formula & space group & case & theory & remark & result \\
\hline
CuAu-ordered GaAlAs2 & P-4m2 & As vacancy & r2SCAN with HSE06 band edges & further charges may be stable & ZPL energy for hole capture by the 0 charge state 1.00 eV; lattice relaxation energy for hole capture by the 0 charge state 0.35 eV; mean energy of the phonons coupled to hole capture by a centre of charge 0 21 meV; Huang–Rhys factor (lower bound) for hole capture in the 0 charge state 17.2; classical hole capture barrier from the configuration coordinate diagram (initial charge 0) 0.30 eV; peak photon energy emitted if hole capture by the 0 charge state is radiative 0.65 eV \\
Sr$_{7}$GeN$_{6}$ & Pbcn & C at the N position ($\mathrm{C_{N}}$), site 8d at 0.04 0.4 0.36 & r2SCAN with HSE06 band edges & - & ZPL energy for hole capture by the -1 charge state 1.48 eV; lattice relaxation energy for hole capture by the -1 charge state 0.46 eV; mean energy of the phonons coupled to hole capture by a centre of charge -1 45 meV; Huang–Rhys factor (lower bound) for hole capture in the -1 charge state 10.2; classical hole capture barrier from the configuration coordinate diagram (initial charge -1) 0.57 eV; peak photon energy emitted if hole capture by the -1 charge state is radiative 1.02 eV \\
BiIn$_{2}$GaS$_{6}$ & P2$_{1}$/m & Sn at the Bi position ($\mathrm{Sn_{Bi}}$) & r2SCAN+rVV10 with HSE06 band edges & - & ZPL (e⁻ capture at q = 0) 1.61 eV; d$_{FC}$ (electron capture, initial charge state 0) 0.40 eV; mean energy of the phonons coupled to electron capture by a center of charge 0 28 meV; lower-bound Huang-Rhys factor for capture of an electron by the defect with charge 0 14.5; classical barrier for nonradiative electron capture in the 0 charge state 0.90 eV; emission peak energy for radiative electron capture in charge state 0 1.20 eV \\
LuYO2(O2) & Cm & Cl on O's site, site 2a at 0.59 0 0.78 & r2SCAN with HSE06 band edges & - & ZPL (e⁻ capture at q = 0) 3.20 eV; d$_{FC}$ (electron capture, initial charge state 0) 1.49 eV; mean energy of the phonons coupled to electron capture by a center of charge 0 51 meV; lower-bound Huang-Rhys factor for capture of an electron by the defect with charge 0 29.0; classical barrier for nonradiative electron capture in the 0 charge state 0.49 eV; emission peak energy for radiative electron capture in charge state 0 1.71 eV \\
4H-SiC & P63mc & Ga on C's site, site 2b at 1/3 2/3 0.44 & r2SCAN with HSE06 band edges & further charges may be stable & ZPL energy for hole capture by the -1 charge state 1.81 eV; lattice relaxation energy for hole capture by the -1 charge state 0.34 eV; mean energy of the phonons coupled to hole capture by a centre of charge -1 81 meV; Huang–Rhys factor (lower bound) for hole capture in the -1 charge state 4.2; classical hole capture barrier from the configuration coordinate diagram (initial charge -1) 1.60 eV; peak photon energy emitted if hole capture by the -1 charge state is radiative 1.47 eV \\
Na$_{2}$B$_{12}$I$_{12}$ & P$\bar{1}$ & B monovacancy ($\mathrm{V_{B}}$), site 2i at 0.31 0.52 0.04 & r2SCAN+rVV10 with HSE06 band edges & - & ZPL (e⁻ capture at q = 0) 1.36 eV; d$_{FC}$ (electron capture, initial charge state 0) 0.78 eV; mean energy of the phonons coupled to electron capture by a center of charge 0 18 meV; classical barrier for nonradiative electron capture in the 0 charge state 0.11 eV; emission peak energy for radiative electron capture in charge state 0 0.59 eV; full width at half maximum of the emission band at room temperature for electron capture at charge 0 0.48 eV \\
Mg$_{3}$N$_{2}$ & Ia$\bar{3}$ & C at the N position ($\mathrm{C_{N}}$), site 8a at 0 0 0 & r2SCAN with HSE06 band edges & - & ZPL energy for hole capture by the -1 charge state 1.78 eV; lattice relaxation energy for hole capture by the -1 charge state 0.64 eV; mean energy of the phonons coupled to hole capture by a centre of charge -1 52 meV; Huang–Rhys factor (lower bound) for hole capture in the -1 charge state 12.2; classical hole capture barrier from the configuration coordinate diagram (initial charge -1) 0.51 eV; peak photon energy emitted if hole capture by the -1 charge state is radiative 1.14 eV \\
KErO2 & R-3m & Co on Er's site & r2SCAN with HSE06 band edges & further charges may be stable & ZPL (e⁻ capture at q = 0) 3.34 eV; d$_{FC}$ (electron capture, initial charge state 0) 1.24 eV; mean energy of the phonons coupled to electron capture by a center of charge 0 53 meV; lower-bound Huang-Rhys factor for capture of an electron by the defect with charge 0 23.5; classical barrier for nonradiative electron capture in the 0 charge state 0.90 eV; emission peak energy for radiative electron capture in charge state 0 2.11 eV \\